Calculated properties

With PBE, we obtain for H-lanthanum orthoborate (P2_1/m) a unit cell volume of 131.1 Å³, a number of atoms in the cell of 10 and a volume per atom of 13.11 Å³.

Calculations on hafnium platinum sulfide (HfPt4S10) (C2/m) with rVV10 yield a unit cell volume (30 atoms) of 609.2 Å³.

Calculations on Hf6SiAs2 (P3) with r²SCAN yield a unit cell volume (Z = 2) of 340.1 Å³ and a volume per atom of 18.90 Å³.

Calculations on VMnAs2Br2 (Pm) with LDA (remark: doubtful) yield a unit cell volume (Z = 1) of 109.8 Å³.

Calculations on barium lanthanum fluoride (BaLaF5) (P2_1/m) with r2SCAN+rVV10 yield a unit cell volume of 217.8 Å³, a number of atoms in the cell of 14 and a volume per atom of 15.56 Å³.

With r2SCAN+rVV10, we obtain for nickel selenide (NiSe4) (C2/c) a unit cell volume of 438.6 Å³, a number of atoms in the cell of 20 and a volume per atom of 21.93 Å³.

With PBE, we obtain for CdZnS2 (R3m) a unit cell volume (hexagonal axes) of 275.4 Å³ and a number of atoms in the cell of 12.

Calculations on phosphorus(V) iodide (P6_3/mmc) with HSE06+D3 yield a unit cell volume of 436.8 Å³, a number of atoms in the cell of 12 and a volume per atom of 36.40 Å³.

With rVV10, we obtain for Bi2S2Se (C2/m) a unit cell volume (Z = 2) of 279.5 Å³ and a volume per atom of 27.95 Å³.

Calculations on In2SbBi (P-4m2) with PET-OMat-S (machine-learned potential) yield a unit cell volume of 153.6 Å³, a number of atoms in the cell of 4 and a volume per atom of 38.39 Å³.

With r²SCAN, we obtain for Ba3HfSe5 (P63/mcm) a unit cell volume (Z = 2) of 527.8 Å³.

Calculations on the Al-V-Re compound AlV2Re (Fm-3m) with MS2 yield a unit cell volume of 220.3 Å³, a number of atoms in the cell of 16 and a volume per atom of 13.77 Å³.

Calculations on thulium iron boride (TmFe4B) (P6/mmm) with r²SCAN yield a unit cell volume of 153.8 Å³, a number of atoms in the cell of 12 and a volume per atom of 12.82 Å³.

With optB88-vdW, we obtain for NbTiCAs (P-6m2) a unit cell volume of 112.2 Å³ and a number of atoms in the cell of 8.

With r²SCAN, we obtain for SnGe3O8 (Immm) a unit cell volume (24 atoms) of 240.2 Å³.

Calculations on wurtzite indium(III) arsenide with PBE yield a unit cell volume (Z = 2) of 118.6 Å³ and a volume per atom of 29.64 Å³.

Calculations on galena (PbS) (Fm-3m) with LAK yield a unit cell volume (Z = 4) of 226.9 Å³.

Calculations on hafnium tungsten titanium carbide (HfWTi2C4) (R3m) with HSE03 yield a unit cell volume (hexagonal axes, 24 atoms) of 254.9 Å³.

With PBEsol, we obtain for Be2CdHgS4 (I-4) a unit cell volume of 299.7 Å³, a number of formula units Z of 2 and a volume per atom of 18.73 Å³.

Calculations on Al4SiGe3O14 (R-3m) with PBEsol yield a unit cell volume (hexagonal axes) of 598.2 Å³ and a number of atoms in the cell of 66.

With r²SCAN, we obtain for CaMo3P (P-6m2) a unit cell volume (Z = 1) of 92.95 Å³.

With LDA, we obtain for the Co-Ni-Al compound Co2NiAl3 (C2/m) a unit cell volume of 136.2 Å³, a number of atoms in the cell of 12 and a volume per atom of 11.35 Å³.

Calculations on Bi5CoFe4O15 (R3c) with r²SCAN yield a unit cell volume (hexagonal axes) of 1822 Å³ and a number of formula units Z of 6.

Calculations on lanthanum ruthenium germanide (LaRuGe3) (I4mm) with r²SCAN yield a unit cell volume (Z = 2) of 199.5 Å³ and a volume per atom of 19.95 Å³.

Calculations on lithium aluminum niobium oxide (Li3Al2Nb3O12) (R3) with r²SCAN yield a unit cell volume (hexagonal axes, Z = 6) of 1192 Å³ and a volume per atom of 9.930 Å³.

With r²SCAN, we obtain for the Zr-Ni-Cu compound Zr4NiCu (I422) a unit cell volume (12 atoms) of 223.7 Å³.

Calculations on cobalt monoaluminide (P-6m2) with PBEsol yield a unit cell volume (2 atoms) of 23.77 Å³.

Calculations on cesium rubidium calcium arsenide (CsRbCa2As2) (P4mm) with PET-MAD-S 1.6 (machine-learned potential) yield a unit cell volume (6 atoms) of 216.6 Å³.

Calculations on hafnium molybdenum nitride (HfMoN2) (P-6m2) with PET-MAD-S 1.6 (machine-learned potential) yield a unit cell volume of 43.41 Å³, a number of atoms in the cell of 4 and a volume per atom of 10.85 Å³.

Calculations on α-Zr2N2S with PET-OMAD-S (machine-learned potential) yield a unit cell volume (Z = 1) of 71.01 Å³.

With r²SCAN, we obtain for Co3Ni (Pnma) a unit cell volume of 170.2 Å³, a number of atoms in the cell of 16 and a volume per atom of 10.64 Å³.

With LDA, we obtain for SrMgCu2Hg2 (P-3m1) a unit cell volume of 122.1 Å³, a number of atoms in the cell of 6 and a volume per atom of 20.35 Å³.